First-principles data

compound, symmetry, case, functional, remark, specific surface energy [J/m2]
Nb5Mo4, "I4/mmm, no. 139", "(100)-oriented surface, 14.4 Å thin film", PET-MAD-S 1.6 (machine-learned potential), -, 3.14
TlCu3In6SiTe13, "P1, no. 1", (110)-oriented surface, r²SCAN+rVV10, -, 0.46
Ho2InGe2, "P4/mbm, no. 127", (310)-oriented surface, r2SCAN meta-GGA, -, 0.90
Cu2ZnSiTeS3, "Cm, no. 8", (001)-oriented surface, r2SCAN meta-GGA, may be polar, 0.94
Hf2Au, I4/mmm, "(001) surface, ending in half a plane of Au over Hf", r2SCAN meta-GGA, -, 1.60
Gd2Ti2O7, "C2/m, no. 12", "(010)-oriented surface, Gd-terminated, with 2 O beneath", r2SCAN meta-GGA, -, 1.23
arsenopyrite-type RhP2, "P21/c, no. 14", (100)-oriented surface, r2SCAN meta-GGA, -, 1.18
SrMnSb2, "P4/nmm, no. 129", "(100)-oriented surface, 6.5 Å thin film", DFT (PBEsol), not the ground state, 0.70
Sc2WB6, "P63/mmc, no. 194", (10-11)-oriented surface, r2SCAN meta-GGA, -, 2.95
Mg2Sn3O8, "P63mc, no. 186", (0001)-oriented surface, r2SCAN meta-GGA, may be polar, 0.95
BeCdGe2P4, "I-4, no. 82", (103)-oriented surface, r2SCAN meta-GGA, may be polar, 0.87
Ru2GeSi, Pmma, (001) surface, r2SCAN meta-GGA, -, 0.99
MgHfCuZn, "F-43m, no. 216", "(110)-oriented surface, 6.7 Å thin film", HISS, doubtful: it includes the strain energy of another functional's geometry, 1.65
TaSi2, "I4/mmm, no. 139", (105)-oriented surface, DFT (PBEsol), -, 2.28
TiMnOsAl, "F-43m, no. 216", (111)-oriented surface, r²SCAN+rVV10, -, 2.41
CaRhIr, "Imma, no. 74", (013)-oriented surface, r2SCAN meta-GGA, -, 1.69
Sc6O5N, C2/m, (110) surface, r2SCAN meta-GGA, -, 1.40
SrMgAg2Zn2, "P-3m1, no. 164", "(10-10)-oriented surface, 11.7 Å thin film", r2SCAN meta-GGA, -, 1.04
BaCdPo2, "Pnma, no. 62", (211)-oriented surface, r²SCAN+rVV10, -, 0.43
Ti8Rh7Al15, Imm2, (100) surface, r2SCAN meta-GGA, -, 2.07
Sc3MgCo8, "R3m, no. 160", (10-17)-oriented surface, r2SCAN meta-GGA, -, 2.13
Sr2ScIrO6, C2/m, (11-1) surface, r2SCAN meta-GGA, perhaps lowered by a distortion, 1.41
MgBe2P2, "P-3m1, no. 164", "(11-20)-oriented surface, 9.1 Å thin film", BLYP, doubtful: it includes the strain energy of another functional's geometry, 0.58
CdZn4Te5, "I-4, no. 82", (130)-oriented surface, r2SCAN meta-GGA, -, 0.41